Simulation summary

When Cs₂TaI₄Cl₂ (#12) is calculated with HSE, the magnitude of the largest Ta magnetic moment within atomic spheres is 0.53 μ_B.